Simulation summary

[PBE] orthorhombic carbon dioxide (CO2) (No. 20): unit-cell volume (24 atoms) = 196.3 Å³, volume per atom = 8.181 Å³
[r2SCAN] SrLa6Al2ThN6 (Amm2): unit-cell volume (Z = 2) = 669.4 Å³, volume per atom = 20.92 Å³
[SevenNet-0 (machine-learned potential)] GeAs (I4mm): unit-cell volume = 86.07 Å³, number of formula units Z = 2, volume per atom = 21.52 Å³
[rev-vdW-DF2] LiGeCl3 (R3c): unit-cell volume (hexagonal axes, Z = 6) = 709.2 Å³, volume per atom = 23.64 Å³
[PBEsol] trigonal ordered In0.5Ga0.5N (No. 156): unit-cell volume = 53.59 Å³, number of atoms in the cell = 4
[PBEsol] cubic lithium bismuthide (No. 225): unit-cell volume (16 atoms) = 293.4 Å³
[r2SCAN] cubic calcium gallate (CaGa2O4) (No. 227): unit-cell volume = 655.8 Å³, number of formula units Z = 8
[MACE-MPA-0 (machine-learned potential)] cubic ordered Mo3Ga0.5Al0.5 (No. 200): unit-cell volume = 122.9 Å³, number of atoms in the cell = 8